First-principles data

Q: What does r2SCAN+rVV10 give for cesium silver bismuth bromide double perovskite?
A: The 6p-projected electron count per Bi site in the occupied bands is 2.1, the 4p-projected electron count per Br site in the occupied bands is 5.5 and the centroid of the occupied Br 4p PDOS (E_VBM = 0) is -2.41 eV.

Q: What does r2SCAN+U and HSE06 give for triclinic Ba₂Co(AsO₄)₂ (P1̄)?
A: The static dielectric constant κ is 9.0.